Simulation summary

| Compound | Symmetry | Functional | E_form [eV/atom] |
|---|---|---|---|
| HfTi2NiRh2Al3 | Amm2 | r2SCAN | -0.78 |
| MnPt4Cd3 | Pmmm | PBEsol | -0.30 |
| rhombohedral PbS6SeZn6 | R3m, no. 160 | PBEsol | -0.70 |
| Ca3NbO6 | P21 | r2SCAN | -3.00 |
| trigonal Cs2S4ScY | P-3m1, no. 164 | r2SCAN | -2.06 |
| tetragonal PbRu2Y3 | P4/mmm, no. 123 | LDA | -0.41 |
| monoclinic IrNiY2 | P2_1/m, no. 11 | r2SCAN | -0.68 |
| Bi2OSe2 | P4/nmm | optB86b-vdW | -0.70 |
| rhombohedral Ag3AmSe3 | R-3, no. 148 | r2SCAN | -0.74 |
| orthorhombic Au4Ca3Zn4 | Immm, no. 71 | r2SCAN | -0.62 |
| orthorhombic IrPTa | Pnma, no. 62 | PET-MAD-S 1.6 (machine-learned potential) | -0.77 |
| tetragonal Mn2RuTi3 | P4/mmm, no. 123 | r2SCAN | -0.37 |